crystal & symmetry & system & method & directionally averaged hole effective mass (harmonic mean) [mₑ] & elastic strain energy [meV atom⁻¹] & mean biaxial stress (tension positive) [GPa] \\
\hline
rhombohedral potassium nitrate (KNO3) & R3m & (10-10) biaxial strain, ε∥ = +1%, ε⊥ = 0 & r2SCAN & 3.578 & -0.090 & 0.423 \\